[r2SCAN with HSE06 band edges] Cu1 S1 Sc1 Se2 Sr1 (space group Cmcm, no. 63), La_Sr center, in the growth environment that most promotes this defect (remark: further charges may be stable): midgap formation energy = 0.09 eV
[r2SCAN+rVV10 with HSE06 band edges] As1 In1 Se3 (space group Cmc2_1, no. 36), Se_In center, in the growth environment that most promotes this defect (remark: further charges may be stable): midgap formation energy = 1.11 eV
[r2SCAN with HSE06 band edges] AgZn2InS4 (space group I-42m), Ag vacancy, in the growth that favours it most: midgap formation energy = 0.43 eV
[r2SCAN with HSE06 band edges] Ba1 N8 O1 Si6 (space group Imm2, no. 44), H_i center, in the growth environment that most promotes this defect: midgap formation energy = 1.71 eV
[r2SCAN+rVV10 with HSE06 band edges] TeSe2 (space group R-3m), interstitial Se, in the growth that favours it most: midgap formation energy = 0.91 eV
[r2SCAN+rVV10 with HSE06 band edges] chalcopyrite silver indium selenide (space group I-42d, no. 122), Ag_i center, in the growth environment that most promotes this defect: midgap formation energy = 0.63 eV
[r2SCAN with HSE06 band edges] wurtzite boron phosphide, Al_B center, in the growth environment that most promotes this defect: midgap formation energy = 2.69 eV
[r2SCAN with HSE06 band edges] Suzuki phase Na6CdCl8, Li_Cd center, in the growth environment that most promotes this defect: midgap formation energy = 0.56 eV
[r2SCAN with HSE06 band edges] AcScF6 (space group R-3), interstitial H, in the growth that favours it most: midgap formation energy = 0.60 eV
[r2SCAN+rVV10 with HSE06 band edges] Au1 Ca2 Sb1 (space group Fm-3m, no. 225), O_Sb center, in the growth environment that most promotes this defect: midgap formation energy = 2.49 eV
[r2SCAN with HSE06 band edges] Ag1 In1 O8 S2 (space group C2/m, no. 12), Cl_O center, 4i site, fractional coordinates 0.27, 0, 0.11, growth regime where this defect forms most readily: midgap formation energy = 2.28 eV
[r2SCAN with HSE06 band edges] Li3BS3 (lithium orthothioborate) (space group Pnma, no. 62), Cl_S center, 8d site (0.08, 0.59, 0.24), growth conditions most favorable to the defect: midgap formation energy = 1.72 eV
[r2SCAN+rVV10 with HSE06 band edges] Al1 In1 Mg1 Te4 (space group I-4, no. 82), Cr_Mg center, in the growth environment that most promotes this defect: midgap formation energy = 0.79 eV
[r2SCAN with HSE06 band edges] AlN (aluminum nitride) (space group Fm-3m, no. 225), Mg_Al center, in the growth environment that most promotes this defect: midgap formation energy = -1.08 eV
[r2SCAN+rVV10 with HSE06 band edges] Pb2 Te3 (space group C2/c, no. 15), V_Pb center, in the growth environment that most promotes this defect (remark: further charges may be stable): midgap formation energy = -0.15 eV
[r2SCAN+rVV10 with HSE06 band edges] Ba2 Se4 Si1 (space group P2_1/m, no. 11), Se_Si center, in the growth environment that most promotes this defect (remark: further charges may be stable): midgap formation energy = 1.22 eV
[r2SCAN with HSE06 band edges] Be2 Ge1 P4 Si1 (space group I-4, no. 82), Al_Be center, 2c site (0, 0.5, 0.25), most favorable growth conditions for this defect: midgap formation energy = 0.13 eV
[r2SCAN with HSE06 band edges] Li2W2O7 (lithium ditungstate) (space group P-1, no. 2), V_Li center, 2i site, fractional coordinates 0.31, 0.24, 0.4, growth regime where this defect forms most readily: midgap formation energy = 1.03 eV
[r2SCAN+rVV10 with HSE06 band edges] ordered Mg0.125Cd0.875Te (space group F-43m, no. 216), Fe_Mg center, in the growth environment that most promotes this defect: midgap formation energy = 0.48 eV
[r2SCAN with HSE06 band edges] Ba2Si (space group Pnma), B on Si's site, in the growth that favours it most (remark: further charges may be stable): midgap formation energy = 1.78 eV
[r2SCAN with HSE06 band edges] Ir1 P1 S1 (space group P2_13, no. 198), N_S center, in the growth environment that most promotes this defect: midgap formation energy = 2.20 eV
[r2SCAN+rVV10 with HSE06 band edges] wurtzite GaSb (space group P63mc), N on Sb's site, in the growth that favours it most: midgap formation energy = 2.45 eV
[r2SCAN with HSE06 band edges] ordered Mg0.8Zn0.2O (space group C2/m, no. 12), Zn_i center, in the growth environment that most promotes this defect (remark: further charges may be stable): midgap formation energy = 5.59 eV
[r2SCAN+rVV10 with HSE06 band edges] Ag1 Ba1 La1 S1 Se2 (space group Cmcm, no. 63), V_Ba center, in the growth environment that most promotes this defect: midgap formation energy = 1.13 eV
[r2SCAN with HSE06 band edges] TiFeRuSi (space group F-43m), In on Si's site, in the growth that favours it most: midgap formation energy = 1.09 eV
[r2SCAN with HSE06 band edges] Bi1 Ga1 Ir2 S6 (space group P2_1/m, no. 11), V_Ir center, 2e site at (0.25, 0.25, 0.75), most favorable growth conditions for the defect: midgap formation energy = 1.08 eV
[r2SCAN+rVV10 with HSE06 band edges] PrOBr (space group P4/nmm), interstitial H, in the growth that favours it most: midgap formation energy = 1.60 eV
[r2SCAN with HSE06 band edges] Ag2 Be1 S4 Sn1 (space group I-4, no. 82), Sn_Ag center, 2c site (0, 0.5, 0.25), most favorable growth conditions for this defect: midgap formation energy = 1.41 eV
[r2SCAN+rVV10 with HSE06 band edges] MgCdTe2 (space group Cm), interstitial H, in the growth that favours it most: midgap formation energy = 2.10 eV
[r2SCAN with HSE06 band edges] GaAl3N4 (space group Cm), interstitial Al, in the growth that favours it most (remark: further charges may be stable): midgap formation energy = 7.11 eV
[r2SCAN with HSE06 band edges] F6 Pd1 Rb2 (space group Fm-3m, no. 225), V_F center, in the growth environment that most promotes this defect: midgap formation energy = 0.71 eV
[r2SCAN with HSE06 band edges] scheelite-type RbIO4, K on Rb's site, in equilibrium with the phases into which the crystal would decompose (remark: further charges may be stable): midgap formation energy = -0.07 eV